Computed values

Formula	Symmetry	Theory	Volume of the conventional unit cell [Å³]	Number of atoms in the cell
Ca2ScNbO6	Fm-3m	DFT (PBEsol)	507.9	40